First-principles data

formula  symmetry  functional  volume [Å³ per atom]
BaAgScSe2S  Cmcm  r2SCAN meta-GGA  24.5
VPdAu  C2/m, no. 12  r2SCAN meta-GGA  15.4
Pt3Ge5  P6_3/mmc, no. 194  r2SCAN meta-GGA  17.9
MgZn26O27  F-43m, no. 216  HSE06 hybrid DFT  11.9